First-principles data

Fe5Ni2 in C2/m, No. 12 by PBEsol -> volume of the conventional unit cell (Z = 2) 152.7 Å³, volume per atom 10.91 Å³
lead(II) selenite in P21/m, No. 11 by HSE06 -> volume of the conventional unit cell 164.2 Å³, number of atoms in the cell 10, volume per atom 16.42 Å³
vanadium difluoride in Pbcn, No. 60 by r2SCAN+U -> volume of the conventional unit cell (Z = 4) 147.4 Å³
BaSnO2Se in P4/mmm, No. 123 by r2SCAN+D3(BJ) -> volume of the conventional unit cell 95.06 Å³, number of atoms in the cell 5